| Crystal | Space group | Theory | Remark | Result |
|---|---|---|---|---|
| Cs2CoCl4F2 | I4/mmm | hybrid DFT (HSE06) | doubtful: the cell isn't fully relaxed; another spin order may be lower | net moment 1.00 μB/formula unit |
| B2AsP | R3m | r2SCAN+rVV10 | - | total magnetic moment 0.00 μB per formula unit |
| Zn₂AsI | No. 122 | DFT (r2SCAN) | - | magnetic moment 0.00 μB/formula unit |
| Mo₂Zn₃Ge | No. 213 | DFT (r2SCAN) | - | magnetic moment per formula unit 0.00 μB |
| alpha-CdP₂ | - | HSE06+D3 | - | total magnetic moment 0.00 μB per formula unit |
| Co₈Mn₇CrS₁₆ | No. 3 | DFT (r2SCAN) | - | total spin moment 15.00 μB per formula unit |
| Y₂Ir₅P₂ | No. 166 | DFT (r2SCAN) | - | magnetic moment 0.00 μB per formula unit |
| CrSe₂ | No. 205 | TM | another spin order may be lower | magnetic moment 2.12 μB per formula unit |
| HgCdO2 | R-3m | DFT (PBEsol) | - | net magnetic moment 0.00 μB per formula unit |
| Pr₄SnBi₂ | No. 122 | r2SCAN+rVV10 | 4f moments left out; the magnetic order is undecided | net moment per formula unit 1.8 μB |
| CaFeOS | No. 4 | BLYP+U | - | net moment per formula unit 0.00 μB |
| PuOCl | R-3m | r2SCAN+rVV10 | - | net magnetic moment 0.00 μB/formula unit |
| PbGd₁₅O₂₄ | No. 2 | DFT (r2SCAN) | the magnetic order is undecided | magnetic moment per formula unit 0.00 μB |
| PrTlTe₂ | No. 166 | HISS | other calculations of this phase find no net moment | net magnetic moment 2.08 μB/formula unit |
| KMn2Zn2As3 | P4mm | DFT (r2SCAN) | - | total magnetic moment per formula unit 0.00 μB |
| LiCoAs | No. 129 | r2SCAN+rVV10 | - | magnetic moment per formula unit 0.00 μB |
| La2AuSi | Amm2 | DFT (r2SCAN) | - | net moment 0.00 μB/formula unit |
| Li₂BaSrSb₂ | No. 164 | r2SCANh | - | magnetic moment 0.00 μB/formula unit |
| RuIrSi₂ | No. 4 | DFT (r2SCAN) | - | magnetic moment per formula unit 0.73 μB |
| Pt₂Au₄Ga | No. 65 | DFT (r2SCAN) | - | net magnetic moment 0.00 μB/formula unit |
| SnWO4 | P21/c | DFT (r2SCAN) | - | total spin moment 0.00 μB/formula unit |
| ArHgXe₃₄ | No. 187 | rev-vdW-DF2 | - | total magnetic moment 0.00 μB per formula unit |
| CaFeSi2O6 | C2/c | AM05 | - | total magnetic moment 4.0 μB/formula unit |
| BaGe₂O₅ | No. 64 | DFT (r2SCAN) | - | magnetic moment 0.00 μB/formula unit |
| Ca₂NiMoO₆ | No. 14 | r2SCAN+U | - | magnetic moment 0.00 μB/formula unit |
| NaBC₇ | No. 1 | DFT (r2SCAN) | - | magnetic moment per formula unit 0.00 μB |
| Hf₂CuGaSb₂ | No. 115 | r2SCAN+rVV10 | - | total magnetic moment 0.00 μB per formula unit |
| Lu₂BeO₄ | No. 62 | DFT (r2SCAN) | - | total spin moment per formula unit 0.00 μB |
| SrRh₆Sb₄ | No. 187 | DFT (r2SCAN) | - | magnetic moment 0.00 μB/formula unit |
| Ti₃Mg₅ | No. 47 | hybrid DFT (HSE06) | doubtful: it relaxed to a cell whose proportions differ from the given one's by over 8%; another spin order may be lower | net moment per formula unit 4.03 μB |
| Ni₄Pd₃Al | No. 69 | GAM | another spin order may be lower | total magnetic moment per formula unit 2.47 μB |
| KLi₂LaSb₂ | No. 164 | r2SCAN+rVV10 | - | total magnetic moment per formula unit 0.00 μB |